Sc2Mn2C3 (space group C2/m) | r²SCAN | average Bader volume of Sc 10.2 Å³ | average Bader volume of Mn 10.9 Å³ | average Bader volume of C 13.3 Å³
YCuOSe (space group P4/nmm), O on Se's site | r2SCAN with HSE06 band edges (remark: further charges may be stable) | charge-state transition level (2−/0) referenced to the VBM 1.50 eV | charge-state transition level (2−/0) under the CBM 0.93 eV
BaMg2Bi2 (space group I4/mmm), (101)-oriented surface, 17.6 Å thick | HISS | computed energy band gap 1.10 eV
FrAsH (space group C2/m) | HSE06 | computed energy band gap 1.04 eV
MgBe2N2 (space group P-3m1) | r²SCAN | shear modulus G 182 GPa | modulus of elasticity 418 GPa
Ba2SbI (space group R-3m) | r2SCAN+rVV10 | mean atomic volume 45.2 Å^3/atom
CdBeTe2 (space group Cm) | r2SCAN+rVV10 | shear modulus G 23.5 GPa | modulus of elasticity 60.9 GPa | transverse contraction ratio 0.30 | density ρ 5.61 g/cc | K 50.1 GPa | elastic anisotropy (universal index) 0.57
Ba4Mo2S5O3 (space group C2/m) | PET-MAD-S 1.6 (machine-learned potential) | VRH shear modulus G 41.95 GPa | E_VRH 106.7 GPa | maximum zone-centre phonon frequency ω_max of the modelled cell 427.2 cm⁻¹ | ν_VRH 0.271 | speed of sound (longitudinal, polycrystalline) 4.985 km/s | transverse elastic wave velocity in the polycrystal 2.793 km/s
Cs2CuFeBr6 (space group I4/mmm) | HSE06 | computed energy band gap 1.32 eV
Y5AuGa4 (space group P4/mmm) | r²SCAN | R(450 nm) 60 % | R(550 nm) 60 % | R(633 nm) 60 % | R(650 nm) 60 %
LuRuB4 (space group Pbam) | r²SCAN | plasma frequency 2.90 eV | root-mean-square Fermi velocity 4.88 ×10⁵ m/s | ρλ 30.3 ×10⁻¹⁶ Ω m² | min. plasma freq. 2.72 eV | maximum plasma energy ħω_p 3.03 eV | ρ × λ (best axis) 27.1 ×10⁻¹⁶ Ω m²
VNiRh2 (space group R-3m) | r2SCAN+SOC | magnetic polarization J (spin only) 0.11 T
Fr2LiCeBr6 (space group Fm-3m) | r2SCAN+U | per-axis rms displacement of Fr atoms from equilibrium at 298 K 0.191 Å | per-axis rms displacement of Li atoms from equilibrium at 298 K 0.206 Å | per-axis rms displacement of Ce atoms from equilibrium at 298 K 0.125 Å | per-axis rms displacement of Br atoms from equilibrium at 298 K 0.185 Å
Be2Cd2STe3 (space group Pmm2) | GLLB-SC | harmonic average of the effective mass of holes over crystal directions 0.325 m_0
RbLaBeSe3 (space group Cmcm) | r2SCAN+rVV10 | centre of gravity of the occupied Se 4p states with respect to the top of the valence band -1.44 eV
NaBrF2 (space group P63/mmc) | BEEF-vdW | effective mass of electrons 0.89 m_0
NaLaHfO4 (space group P4/nmm) | HSE06+BSE (remark: doubtful) | E_b^exc of the direct-exciton ground state 0.911 eV | BSE refractive index at 589 nm 1.948
Zn2V3O8 (space group R-3m) | r2SCAN+U | electric field gradient (EFG) V_zz at zinc nuclei -0.30 ×10²¹ V/m² | zinc electric field gradient (EFG) asymmetry parameter 0.00 | modulus of the zinc nuclear quadrupole coupling e²Qq/h 0.875 MHz | position of the highest-frequency peak in the zinc NQR spectrum 0.262 MHz | electric field gradient (EFG) V_zz at vanadium nuclei -9.05 ×10²¹ V/m² | vanadium electric field gradient (EFG) asymmetry parameter 0.19
CuAlTeS (space group Cc) | r²SCAN (remark: signs depend on the cell's orientation) | electro-optic coefficient r13 0.65 pm/V | electro-optic coefficient r11 0.46 pm/V | electro-optic coefficient r21 0.39 pm/V | electro-optic coefficient r33 -0.21 pm/V
Cu6GeWS8 (space group P63mc) | r²SCAN | Cu phonon band center 131 cm⁻¹ | Ge phonon band center 202 cm⁻¹ | W phonon band center 167 cm⁻¹ | S phonon band center 281 cm⁻¹
Ni6Ga4AlTl (space group I4/mmm) | BLYP | electronic DOS in a window of about ±0.4 eV centered on the Fermi energy 0.425 states/eV per atom
Ir3Zn2Ga2 (space group R-3m) | r²SCAN | worst-axis ρ_0λ 16.5 ×10⁻¹⁶ Ω m²
Ba2CaUO6 (space group C2/m) | r2SCAN shifted to the HSE06 gap+SOC | direct absorption onset at α = 1 μm⁻¹ 4.09 eV | computed onset–gap separation (E_onset − E_gap) 0.27 eV | direct absorption onset at α = 10 μm⁻¹ 5.51 eV | direct optical absorption coefficient α at λ = 589 nm 0.00 per μm | limiting efficiency of a 0.5-micrometre-thick solar cell based on the direct absorption spectrum 0.1 %
Na2CuNiF7 (space group Imma) | r2SCAN+U shifted to the HSE06 gap | refractive index n (λ → ∞) 1.79 | high-frequency dielectric constant 3.21 | refractive index at a wavelength of 589 nm 2.68 | optical anisotropy Δn in the long-wavelength limit 0.164 | optical birefringence at 589 nm 0.835 | direct absorption onset at α = 1 μm⁻¹ 1.99 eV